Computed values

Formula, Symmetry, Theory, Result
ScBiSe₂Cl₂, Cm, rVV10, volume of the conventional unit cell 676.4 Å³; number of formula units Z 4; volume per atom 28.19 Å³
scandium indium gallium oxide (ScIn₂GaO₆), R3, SevenNet-0 (machine-learned potential), volume of the conventional unit cell (hexagonal axes) 364.1 Å³; number of atoms in the cell 30
lithium yttrium silver telluride (LiY₂AgTe₄), P2/m, r2SCAN+rVV10, volume of the conventional unit cell 226.3 Å³; number of formula units Z 1
cesium potassium magnesium fluoride (CsKMg₂F₆), Pm3̄m, r2SCAN meta-GGA, volume of the conventional unit cell 548.8 Å³; number of atoms in the cell 40
SiC, Cm, DFT (PBEsol), volume of the conventional unit cell 125.2 Å³; number of atoms in the cell 12
IrCu3Al8, C2, DFT (PBEsol), volume of the conventional unit cell 354.6 Å³; number of formula units Z 2
α-MoGe₂, -, PET-OMat-S (machine-learned potential), volume of the conventional unit cell 193.6 Å³; number of atoms in the cell 12; volume per atom 16.14 Å³
zirconium bismuth antimonide (Zr₅Bi₃Sb), P6₃/mcm, MACE-MPA-0 (machine-learned potential), volume of the conventional unit cell (Z = 2) 420.5 Å³